Simulation summary

DFT-r2SCAN run on Sr2AlVO6 [Fm-3m] finished: splitting of the top two valence bands = 0.00 eV
DFT-r2SCAN run on NaLa2PaO6 (sodium lanthanum protactinium oxide) [R3, #146] finished: splitting of the top two valence bands = 0.01 eV
DFT-r2SCAN run on RaGa2Sb2O7 [R32, #155] finished: splitting of the top two valence bands = 0.44 eV
DFT-r2SCAN run on orthopyroxene zinc metasilicate finished: splitting of the top two valence bands = 0.00 eV